DFT results

crystal; space group; case; functional; remark; adsorption energy ΔE_ads of H at the random-phase approximation (RPA) level [eV]; CO adsorption energy (RPA) [eV]; RPA adsorption energy of H relative to that of CO [eV]
Na3Pd; Fm-3m, no. 225; (111) surface plane; RPA, on RPBE's structures; relaxed again to a volume 11% larger than its try's; -0.23; -0.76; 0.52